Calculated properties

lithium chloride [P63/mmc, no. 194]; r2SCAN meta-GGA; unit cell volume 78.56 Å³; number of formula units Z 2; volume per atom 19.64 Å³
BaZn2GeSn [I4mm, no. 107]; r²SCAN+SOC; unit cell volume 237.6 Å³; number of formula units Z 2
Li2AgBi [F-43m, no. 216]; r2SCAN meta-GGA; unit cell volume (Z = 4) 313.3 Å³
hafnium orthosilicate [P-3m1, no. 164]; GGA-PBEsol; unit cell volume (12 atoms) 267.4 Å³
cubic potassium bromoplatinate [Fm-3m, no. 225]; PET-MAD-S 1.6 (machine-learned potential); unit cell volume (36 atoms) 1118 Å³
Fe5CoGa2 [Pbam, no. 55]; GGA-PBEsol; unit cell volume (Z = 2) 185.3 Å³
Ga2SbTe3Se [Cm, no. 8]; GGA-PBEsol; unit cell volume 398.0 Å³; number of atoms in the cell 14
Zn3BN3 [P4/mmm, no. 123]; MACE-MPA-0 (machine-learned potential); unit cell volume 76.42 Å³; number of atoms in the cell 7
Mg3Ir2PdIn3 [P-62m, no. 189]; r²SCAN+SOC; unit cell volume (Z = 1) 159.1 Å³; volume per atom 17.68 Å³
Co5B2 [C2/c, no. 15]; HSE06 hybrid DFT (remark: doubtful); unit cell volume (Z = 4) 276.9 Å³; volume per atom 9.888 Å³
molybdenum(IV) sulfide [P63/mmc, no. 194]; r²SCAN+D4; unit cell volume 118.6 Å³; number of formula units Z 2
Ti2GeO6 [C2, no. 5]; SevenNet-l3i5+D3(BJ) (machine-learned potential); unit cell volume 296.4 Å³; number of formula units Z 2